First-principles data

| Crystal | Space group | Functional | Result |
|---|---|---|---|
| trigonal PtTe2 | P-3m1 | rev-vdW-DF2 | energy barrier for interlayer sliding 11.18 meV/Å²; interlayer sliding barrier (at the harder gap if there are two) 11.18 meV/Å² |
| 2H-VS2 | P6_3/mmc | r2SCAN+rVV10 | energy barrier for interlayer sliding 1.53 meV/Å²; interlayer sliding barrier (at the harder gap if there are two) 1.53 meV/Å² |
| monoclinic Cs6SnO | C2/m | r2SCAN | energy barrier for interlayer sliding 1.11 meV/Å²; interlayer sliding barrier (at the harder gap if there are two) 1.11 meV/Å² |
| In2Te5(II) | C2/c | r2SCAN+rVV10 | energy barrier for interlayer sliding 4.25 meV/Å² |
| rhombohedral La4Si2I | R-3m | r2SCAN+rVV10 | energy barrier for interlayer sliding 6.26 meV/Å²; interlayer sliding barrier (at the harder gap if there are two) 6.26 meV/Å² |
| trigonal CrTiBr6 | P-31c | r2SCAN+rVV10 | energy barrier for interlayer sliding 1.39 meV/Å²; interlayer sliding barrier (at the harder gap if there are two) 1.39 meV/Å² |
| 2Ha-TaSe2 | - | r2SCAN+rVV10 | energy barrier for interlayer sliding 1.60 meV/Å²; interlayer sliding barrier (at the harder gap if there are two) 1.60 meV/Å² |
| Ta2PtSe6 | Cc | r2SCAN+rVV10 | energy barrier for interlayer sliding 0.71 meV/Å²; interlayer sliding barrier (at the harder gap if there are two) 0.71 meV/Å² |
| BaSrPt | R-3m | vdW-DF-cx | energy barrier for interlayer sliding 1.11 meV/Å²; interlayer sliding barrier (at the harder gap if there are two) 2.92 meV/Å² |
| orthorhombic VOCl | Pmmn | r2SCAN+rVV10 | energy barrier for interlayer sliding 4.26 meV/Å²; interlayer sliding barrier (at the harder gap if there are two) 4.26 meV/Å² |
| monoclinic Co3Mn4O14 | Cc | r2SCAN+U | energy barrier for interlayer sliding 0.06 meV/Å²; interlayer sliding barrier (at the harder gap if there are two) 0.06 meV/Å² |
| monoclinic CuCrP2Se6 | P2_1/c | r2SCAN+rVV10 | energy barrier for interlayer sliding 1.67 meV/Å²; interlayer sliding barrier (at the harder gap if there are two) 1.67 meV/Å² |
| hexagonal BaIn | P6_3/mmc | r2SCAN+rVV10 | energy barrier for interlayer sliding 0.72 meV/Å²; interlayer sliding barrier (at the harder gap if there are two) 0.72 meV/Å² |
| monoclinic TaSe3 | P2_1/m | r2SCAN+rVV10 | energy barrier for interlayer sliding 5.43 meV/Å²; interlayer sliding barrier (at the harder gap if there are two) 5.43 meV/Å² |